Computed values

Task: estimate the HSE06+D3(BJ) result for MgBi2Te4 (space group #166).
Answer: elastic constant C13 31.10 GPa, elastic constant C33 60.28 GPa, elastic constant C44 34.27 GPa and Poisson's ratio (Hill average) 0.254

Task: estimate the PBEsol result for NaGaGeO4 (space group I-4).
Answer: elastic constant C13 38.85 GPa, elastic constant C33 47.73 GPa, elastic constant C44 32.03 GPa, Poisson's ratio (Hill average) 0.291, longitudinal speed of sound in a polycrystal 4.545 km/s and transverse speed of sound in a polycrystal 2.466 km/s

Task: estimate the PBEsol result for ZrCdCu (space group #187).
Answer: elastic constant C13 67.47 GPa, elastic constant C33 170.9 GPa, elastic constant C44 30.03 GPa, Drude plasma energy (mean over directions) 4.473 eV, Drude plasma energy (in the basal plane) 2.548 eV and Drude plasma energy (along c) 6.858 eV

Task: estimate the PBEsol result for MgCd4S5 (space group I-4).
Answer: elastic constant C13 53.98 GPa, elastic constant C33 73.41 GPa, elastic constant C44 26.24 GPa, Poisson's ratio (Hill average) 0.367, longitudinal speed of sound in a polycrystal 4.395 km/s and transverse speed of sound in a polycrystal 2.014 km/s

Task: estimate the r2SCAN result for MnPdP (space group #189) (remark: not the ground state).
Answer: elastic constant C13 81.31 GPa, elastic constant C33 177.0 GPa, elastic constant C44 28.80 GPa, largest spin moment on one atom 4.067 μB, Poisson's ratio (Hill average) 0.357 and longitudinal speed of sound in a polycrystal 4.875 km/s

Task: estimate the r2SCAN result for Ti4VSn3 (space group #139).
Answer: elastic constant C13 75.33 GPa, elastic constant C33 159.6 GPa, elastic constant C44 70.70 GPa, largest spin moment on one atom 1.490 μB and Poisson's ratio (Hill average) 0.316

Q: What does PBEsol give for Sr3Al (space group #123)?
A: The elastic constant C13 is 13.54 GPa, the elastic constant C33 is 23.77 GPa, the elastic constant C44 is 13.62 GPa, the Drude plasma energy (mean over directions) is 2.992 eV, the Drude plasma energy (in the basal plane) is 3.001 eV and the Drude plasma energy (along c) is 2.975 eV.

Q: What does PBEsol give for PtAuCuIn (space group #119)?
A: The elastic constant C13 is 147.0 GPa, the elastic constant C33 is 215.0 GPa, the elastic constant C44 is 45.09 GPa, the Poisson's ratio (Hill average) is 0.395, the longitudinal speed of sound in a polycrystal is 3.851 km/s and the transverse speed of sound in a polycrystal is 1.606 km/s.